Simulation summary

m-hafnium dioxide, defect pair of a Si substitutional on Hf and an Y substitutional on Hf (Si_Hf–Y_Hf) by r2SCAN meta-GGA (remark: some electrons of Si_Hf–Y_Hf(-3) may be the host's own; some electrons of Si_Hf(-2) may be the host's own) => E_bind (positive if bound) for Si_Hf²⁻ + Y_Hf⁻ -> (Si_Hf–Y_Hf)³⁻ -0.15 eV
wurtzite zinc(II) oxide (P6₃mc, #186), defect pair of a missing O atom and an interstitial H atom (v_O–Hᵢ) by HSE06 hybrid DFT (remark: the atom fills the vacancy) => E_bind (positive if bound) for Fermi energy at mid-gap 0.13 eV, E_bind (positive if bound) for Fermi energy at the conduction band edge 0.85 eV, E_bind (positive if bound) for neutral pair from neutral constituents 0.85 eV
wurtzite gallium(III) nitride (P6₃mc, #186), defect pair of a Fe substitutional on Ga and a Li substitutional on Ga (Fe_Ga–Li_Ga) by HSE06 hybrid DFT => E_bind (positive if bound) for Fe_Ga⁰ + Li_Ga⁺ -> (Fe_Ga–Li_Ga)⁺ 0.41 eV, E_bind (positive if bound) for Fe_Ga⁰ + Li_Ga⁰ -> (Fe_Ga–Li_Ga)⁰ 0.32 eV, E_bind (positive if bound) for Fe_Ga⁰ + Li_Ga⁻ -> (Fe_Ga–Li_Ga)⁻ 0.26 eV, E_bind (positive if bound) for Fe_Ga⁰ + Li_Ga²⁻ -> (Fe_Ga–Li_Ga)²⁻ 0.09 eV